Calculated properties

With r2SCAN+rVV10, we obtain for Pnma IrSi(101) on I4/mmm Ba2SnO4(001) a minimum distance across the interface d_min of 1.73 Å and an interface dipole potential of 4.18 eV.
Calculations on FeCo2 in I4/mmm with r2SCAN meta-GGA yield a Fe 3d electron count per atom (filled states) of 6.7, an occupied Fe 3d band centre relative to E_F of -2.83 eV, a Co 3d electron count per atom (filled states) of 7.8 and an occupied Co 3d band centre relative to E_F of -2.72 eV.
With PET-MAD-S 1.6 (machine-learned potential), we obtain for Al4NP2As in Pmm2, No. 25 a softest optical mode frequency at q = 0 (negative if unstable) of 109.6 cm^-1.
Calculations on RbMoTeO6 in P312 (+1% uniaxial strain along [0001], other dimensions held) with PBEsol+DMFT yield a largest long-lived d-shell local moment in the paramagnetic state of 0.368 μB, a max. instantaneous d moment of 1.593 μB and a QP mass enhancement of 1.590.
Calculations on NaKTe in Pnma, No. 62 with r2SCAN+rVV10 and r2SCAN yield a strongest infrared line wavenumber of 107 cm^-1, an infrared intensity I_IR of the strongest IR-active phonon of 59.7 km/mol, a sum of infrared (IR) band intensities of 306 km/mol and an ω_LO,max of 191 cm^-1.
Calculations on CB electrons in InNi2Zr2Sb in I-42d, No. 122 with r2SCAN + SOC (remark: The undoped crystal's own electrons and holes change the coefficient by 10 μV/K or more up to 10¹⁸ per cm³ at 600 K and up to 10¹⁹ at 900 K, and the second set's often at heavier doping and lower temperature too. Those values hang on the gap, and on giving electrons and holes the same relaxation time. HSE06 gives these bands a gap of 0.58 eV) yield a thermopower S with 1e+18 carriers/cm³ at 900 K of -218 μV K⁻¹, a thermopower S with 1e+19 carriers/cm³ at 900 K of -288 μV K⁻¹, a thermopower S with 1e+20 carriers/cm³ at 900 K of -301 μV K⁻¹ and a thermopower S with 1e+21 carriers/cm³ at 900 K of -130 μV K⁻¹.
Calculations on MgSrBaTe3 in Pnma, No. 62 with r2SCAN+rVV10 yield a mean Bader basin volume V_Bader of Ba of 28.9 Å^3, a mean Bader basin volume V_Bader of Sr of 21.3 Å^3, a mean Bader basin volume V_Bader of Mg of 7.2 Å^3 and a mean Bader basin volume V_Bader of Te of 51.5 Å^3.
Calculations on Zn4MnHf5 in P4/mmm, No. 123 with r2SCAN meta-GGA yield an a-axis resistivity at 300 K of 24 μΩ cm and a resistivity parallel to c at 300 K of 110 μΩ cm.
With r2SCAN meta-GGA, we obtain for SbNiF6 in R-3, No. 148 (under 1.5 GPa) an a-axis length of 5.025 Å, a unit cell dimension c of 14.12 Å, a ρ_calc of 4.749 g/cm³, an average nearest-neighbor distance of 1.988 Å, a shortest Ni–X distance (X in the first shell) of 1.983 Å and a longest Ni bond length in the first coordination shell of 1.983 Å.
Calculations on MoBi6O12 in R-3, No. 148 with r2SCAN + SOC yield a number density of carriers of each sign without doping at 900 K of 3.3e+15 cm⁻³.
With SOGGA, we obtain for AlFeCr7Ta3 in P3m1, No. 156 a calculated energy band gap of 0.00 eV.
With r2SCAN meta-GGA, we obtain for PdInGa4 in I4/mcm a Ga 4s electron count per atom (filled states) of 1.2, an occupied Ga 4s band centre relative to E_F of -5.87 eV, a Ga 4p electron count per atom (filled states) of 1.9 and an occupied Ga 4p band centre relative to E_F of -3.84 eV.